Computed values

YPtAl [Pnma, No. 62]; OFR2; density of states within about 0.4 eV of the Fermi energy: 0.545 states/eV per atom
Mg₂Zn₂Sn [Cmmm, No. 65]; r2SCAN; mean Bader effective charge QB of Mg: 1.54 e; mean Bader effective charge QB of Zn: -0.87 e; mean Bader effective charge QB of Sn: -1.33 e
Ni₂TiIn [P4/mmm, No. 123]; r2SCAN; average volume per atom: 14.3 A^3/atom
Nb₂CuGa [P4/mmm, No. 123]; r2SCAN; optical reflectivity R at 450 nm: 54 %; optical reflectivity R at 550 nm: 50 %; optical reflectivity R at 633 nm: 53 %; optical reflectivity R at 650 nm: 53 %
Ruddlesden–Popper Ba₃Sn₂O₇, temperature: 300 K; r2SCAN; phonon frequency below which 50% of the heat is carried: 57 cm⁻¹; phonon frequency below which 90% of the heat is carried: 265 cm⁻¹
InAs(110)/UO₃(110) heterostructure; r2SCAN+rVV10 with HSE06 band edges; valence band offset (film relative to the substrate): 1.78 eV; conduction band offset (film relative to the substrate): -0.27 eV
Ca₃Gd₄O₉ [R3, No. 146]; r2SCAN; F_vib(50 K): 50 meV per atom; F_vib(100 K): 48 meV per atom; F_vib(200 K): 35 meV per atom; F_vib(298 K): 13 meV per atom; F_vib(600 K): -94 meV per atom; F_vib(1000 K): -292 meV per atom
PaF₅ [I4/m, No. 87]; r2SCAN+rVV10; second-order elastic constant C16: 4.1 GPa